rock-salt magnesia, cobalt at the magnesium position (CoMg) by r2SCAN with HSE06 band edges → zero phonon line (hole capture at charge -1) 4.91 eV, relaxation energy (hole capture at charge -1) 1.27 eV, mean phonon energy (hole capture at charge -1) 73 meV, lower bound on the Huang Rhys factor (hole capture at charge -1) 17.3, classical barrier to nonradiative capture (hole capture at charge -1) 2.61 eV, emission peak if radiative (hole capture at charge -1) 3.64 eV
PdIrCo (Pmmn) by DFT (r2SCAN) → electrons per atom (filled shells, Co 3d) 7.6, band centre from the Fermi level (filled shells, Co 3d) -2.60 eV, electrons per atom (filled shells, Ir 5d) 7.9, band centre from the Fermi level (filled shells, Ir 5d) -3.82 eV, electrons per atom (filled shells, Pd 4d) 9.3, band centre from the Fermi level (filled shells, Pd 4d) -3.16 eV
CH3CeO7S (P43) by hybrid DFT (HSE06) → calculated band gap 4.66 eV
ordered Cs$_{0.8}$Rb$_{0.2}$Br (I4/mmm) by r2SCAN+rVV10 shifted to the HSE06 gap → refractive index at long wavelengths 1.62, electronic permittivity 2.61, refractive index at 589 nm 1.64, birefringence at long wavelengths 0.000, birefringence at 589 nm 0.000, Abbe number 38
ordered Mg$_{0.25}$Hg$_{0.25}$Zn$_{0.5}$Se(1 0 2) slab (I$\bar{4}$2m), MgHgZn$_{2}$Se$_{4}$ termination above MgHgZn$_{2}$Se$_{4}$, from the bulk band edges by r2SCAN+rVV10 → surface ionization energy 5.97 eV
NbCu$_{3}$Te$_{3}$S (R3m) by HSE06 + spin-orbit coupling → undoped Seebeck coefficient (900 K) 382 μV/K
In$_{4}$PdCa (Pmma) by DFT (r2SCAN) → width of hyperbolic range 0.00 eV, mean interband ε2 from 800 to 2500 nm 46
PtCuBiSe$_{3}$ (P2$_{1}$2$_{1}$2$_{1}$) by r2SCAN shifted to the HSE06 gap + spin-orbit coupling → calculated onset above band gap 0.06 eV, onset of direct absorption at 10 per μm 1.15 eV, direct absorption at 589 nm 56 per μm, efficiency of an ideal solar cell 0.5 μm thick by direct absorption 24.9 %
non-crystalline Al$_{2}$HfO$_{5}$, interstitial oxygen ($\mathrm{O_{i}}$), mean across sites by hybrid DFT (HSE06) (remark: this method failed its lab check; a learned potential made the glass; only 3 of 6 sites gave a value) → effective correlation energy U (charge 0) 1.01 eV
Cd4Se3S (P-43m) by vdW-DF2 → energy of mixing from CdS and CdSe in the F-43m structure 4.690 meV/atom
zinc-blende InP (F-43m), O on P's site next to interstitial H by hybrid DFT (HSE06) (remark: O_P–H_i(0) has rearranged away from the named sites) → transition level above valence band (+2/0) 0.80 eV, transition level below conduction band (+2/0) 0.55 eV
AgInO$_{5}$S (C2/c) by r2SCAN shifted to the HSE06 gap → refractive index at 589 nm (nearly perpendicular to the bc plane) 1.76, refractive index at 589 nm (at 4° from c) 1.82, refractive index at 589 nm (along b) 1.83
Zr2Pd2InP (I-42d), +2.25% biaxial strain in the (100) plane, other dimensions held by hybrid DFT (HSE06) → calculated band gap 0.58 eV
RhLaC$_{2}$ (P4$_{1}$) by DFT (r2SCAN) → mean Bader charge (La) 1.75 e, mean Bader charge (Rh) -0.18 e, mean Bader charge (C) -0.78 e
SnWS$_{4}$ (Pmmn) by HISS → calculated band gap 0.00 eV
CeTc4P2 (P42/mnm) by DFT (r2SCAN) → volume 15.6 Å³ per atom
AlRh$_{3}$ (P4/mbm) by SOGGA → density of states within about 0.4 eV of the Fermi level 0.883 states/eV per atom
Ir$_{3}$MgCa$_{2}$ (P6$_{3}$/mmc) by DFT (r2SCAN) → unscreened plasma energy of free electrons 3.22 eV, least unscreened plasma energy over polarisations 1.54 eV, lowest plasmon 11.83 eV, plasmonic quality −ε1/ε2 at 633 nm 0.34, sunlight absorbed by an opaque piece 41 %
UK$_{2}$Cl$_{5}$ (Pnma) by r2SCAN+U → energy above hull 0.0 meV/atom, density 3.62 g/cm³
Zr3RhCu2 (Cmmm) by DFT (r2SCAN) → bulk modulus 139 GPa
AlB2-type thorium disilicide by DFT (r2SCAN) → unscreened plasma energy of free electrons 5.54 eV, least unscreened plasma energy over polarisations 4.39 eV, lowest plasmon 15.60 eV, plasmonic quality −ε1/ε2 at 633 nm 0.84, sunlight absorbed by an opaque piece 31 %, daylight through a 10 nm film 27 %
osmium trioxide difluoride (OsO$_{3}$F$_{2}$) (P2$_{1}$/c), T = 300 K by r2SCAN+rVV10 → median free path (heat carriers) 9.2 nm, median speed (heat carriers) 1.5 km/s, median lifetime (heat carriers) 6.2 ps
SnAl$_{2}$Ga$_{3}$KP$_{6}$(11$\bar{2}$0) slab (P6$_{3}$mc) by DFT (r2SCAN) → surface energy 0.89 J/m²
In$_{2}$AuPt (P$\bar{3}$m1) by DFT (r2SCAN) → states at the Fermi level per eV per atom of its element (Pt 5d) 0.18, states at the Fermi level per eV per atom of its element (Au 5d) 0.062, states at the Fermi level per eV per atom of its element (In 5s) 0.085, states at the Fermi level per eV per atom of its element (In 5p) 0.45